First-principles data

Within r2SCAN with HSE06 band edges, a Sn atom occupying a Bi lattice site (Sn_Bi) in Bi2O9Se3 (P21/c) (Wyckoff position 4e (0.33, 0.13, 0.69), at the chemical potential limit most favorable to the defect) is found to have a defect formation energy of the 0 charge state for EF at the valence band edge of 2.14 eV and a defect formation energy of the -1 charge state for EF at the valence band edge of 4.18 eV.
Within r2SCAN+U, CCsO5Pu (P63/mmc) is found to have an absolute value of the spin moment μS at the Pu site (SOC included) of 2.35 Bohr magnetons.
Hf3NbRu2 (I-4m2) was studied in HISS (remark: doubtful), where its ΔE_mix vs. P4/mmm Hf2Ru and P4/mmm Nb2Ru equals 11.75 meV/atom.
Within r2SCAN, Fe3GeZr2 (P63/mmc) is found to have a vib. free energy (50 K) of 35 meV/atom, a vib. free energy (100 K) of 33 meV/atom, a vib. free energy (200 K) of 19 meV/atom, a vib. free energy (298 K) of -7 meV/atom, a vib. free energy (600 K) of -126 meV/atom and a vib. free energy (1000 K) of -344 meV/atom.